FeNi7B4 (Cmm2), +4.5% shear strain between [001] and [010] by AM05 → net magnetic moment μ 0.15 μB/atom
L21 Ni2VGa by r2SCAN+rVV10 → net magnetic moment μ 0.00 μB/atom
Co5Mo3 (P4/mmm, No. 123) by r2SCAN+SOC (remark: not the ground state) → net magnetic moment μ 0.84 μB/atom
Fe7Ni3 (C2/m, No. 12), +2% [001] uniaxial strain by DFT (r2SCAN) → net magnetic moment μ 2.11 μB/atom [experiment: unstrained Fe0.7Ni0.3 (alloy): saturation moment per atom 2.272 μB (2 K, mean moment, mainly bcc with minor fcc before annealing)]
TaV2 (I4/mmm, No. 139) by DFT (r2SCAN) → net magnetic moment μ 0.00 μB/atom
C16H16CuN4O8 (P-1, No. 2) by r2SCAN+rVV10 → net magnetic moment μ 0.02 μB/atom
CuBe2GaS4 (I-4, No. 82) by DFT (r2SCAN) → net magnetic moment μ 0.00 μB/atom
Li2SrBr4 (Pnma, No. 62) by DFT (r2SCAN) → net magnetic moment μ 0.00 μB/atom